Calculated properties

InAlGa2P3As [Pm]
functional: r2SCAN meta-GGA
cell volume V (8 atoms): 177.5 Å³
volume per atom: 22.19 Å³

Ga2Al2P3As [P3m1]
functional: r²SCAN+D4
unit-cell volume: 166.1 Å³
number of formula units Z: 1

SrPd2P2 [I4/mmm]
functional: r2SCAN meta-GGA
unit cell volume (10 atoms): 176.4 Å³
volume per atom: 17.64 Å³

BiSbSeTe2 [Cm]
functional: DFT (PBEsol)
conventional cell volume (20 atoms): 616.1 Å³
volume per atom: 30.80 Å³

Sr2HfNbS6 [P4/mmm]
functional: r2SCAN meta-GGA
unit cell volume (Z = 1): 234.1 Å³

ScTaPd6 [P4/mmm]
functional: CHGNet 0.3.0 (machine-learned potential)
volume of the conventional unit cell: 127.1 Å³
number of formula units Z: 1
volume per atom: 15.89 Å³

La4GeBr5 [C2/m]
functional: r²SCAN+rVV10
volume of the unit cell: 675.0 Å³
number of atoms in the cell: 20
volume per atom: 33.75 Å³

magnesium telluride [P42/mnm]
functional: WC
cell volume V (Z = 4): 278.9 Å³
volume per atom: 34.86 Å³

Ta3GaSi [Pmc21]
functional: r2SCAN meta-GGA
unit cell volume: 160.1 Å³
number of atoms in the cell: 10

KIrSe2 [P-3m1]
functional: r²SCAN+D3(BJ)-ATM
unit-cell volume (4 atoms): 91.40 Å³

Rb5AgSOTe [P4mm]
functional: mBEEF
unit cell volume: 372.6 Å³
number of formula units Z: 1

ruthenium(III) iodide [R-3]
functional: rVV10
cell volume V (hexagonal axes): 781.9 Å³
number of formula units Z: 6

Lu2ScInN4 [P4/mmm]
functional: r2SCAN meta-GGA
conventional cell volume: 102.6 Å³
number of atoms in the cell: 8

Cr2OsC [R-3m]
functional: r2SCAN meta-GGA
cell volume (hexagonal axes): 130.6 Å³
number of formula units Z: 3

Ta2MoN5 [C2]
functional: r2SCAN meta-GGA
conventional cell volume (Z = 8): 794.9 Å³
volume per atom: 12.42 Å³

La4N2S3 [Pnnm]
functional: PET-OMat-S (machine-learned potential)
cell volume: 432.7 Å³
number of atoms in the cell: 18